Calculated properties

When a film of CoGe2(110) on CoB(110) is calculated with r2SCAN+rVV10, the work of separation (WoS) is 3.83 J m⁻², the closest atomic contact across the interface is 1.95 Å and the work function difference (CoGe2 minus CoB) is -0.59 eV.
We ran r2SCAN+rVV10 on Fe(110) on a Ru-ended RuSi(111) substrate and found that its interfacial cleavage energy is 3.98 J m⁻², its work of adhesion (capped at twice the metal surface energy) is 3.98 J m⁻², its wetting angle θ is 66 degrees and its interfacial spacing d is 1.95 Å.
We ran r2SCAN+rVV10 on a film of ZrMo2(110) on MgB2(0001), coincidence cell 3 and found that its work of separation (WoS) is 5.59 J m⁻², its closest atomic contact across the interface is 2.12 Å and its work function difference (ZrMo2 minus MgB2) is -1.83 eV.
We ran r2SCAN+rVV10 on a film of Pd4Se(100) on ScF3(110) (remark: this method failed a lab check: work of separation) and found that its work of separation (WoS) is 0.424 J m⁻².
We ran r2SCAN+rVV10 on a film of SnO2(100) on MgF2(110) and found that its work of separation (WoS) is 0.648 J m⁻², its closest atomic contact across the interface is 1.97 Å and its interface dipole potential step ΔV is -0.196 eV.
When a film of Hg3S2Cl2(100) on ScNiBi(100) is calculated with r2SCAN+rVV10, the work of separation (WoS) is 1.77 J m⁻², the closest atomic contact across the interface is 2.32 Å and the interface dipole potential step ΔV is 0.98 eV.
We ran r2SCAN+rVV10 on a film of ZrB2(0001) on Bi2OS2(001) (remark: this method failed a lab check: work of separation) and found that its work of separation (WoS) is 3.45 J m⁻².
We ran r2SCAN+rVV10 on a film of ZnPtF6(01-12) on GaF3(01-12) and found that its work of separation (WoS) is 1.46 J m⁻², its closest atomic contact across the interface is 1.96 Å and its interface dipole potential step ΔV is -1.01 eV.
We ran r2SCAN+rVV10 on a film of InP(110) on PbS(110), coincidence cell 3 and found that its work of separation (WoS) is 0.622 J m⁻², its closest atomic contact across the interface is 2.14 Å and its interface dipole potential step ΔV is 0.807 eV.
We ran r2SCAN+rVV10 on a film of NiGe(011) on BeO(10-10) (remark: this method failed a lab check: work of separation) and found that its work of separation (WoS) is 0.504 J m⁻².
We ran r2SCAN+rVV10 on a film of hexagonal MoS2(0001) on XeF4(10-2) and found that its work of separation (WoS) is 0.156 J m⁻², its closest atomic contact across the interface is 3.00 Å and its interface dipole potential step ΔV is -0.151 eV.
When a film of NbAs2(20-1) on Ta(110) is calculated with r2SCAN+rVV10, the work of separation (WoS) is 4.61 J m⁻², the closest atomic contact across the interface is 2.61 Å and the work function difference (NbAs2 minus Ta) is 0.11 eV.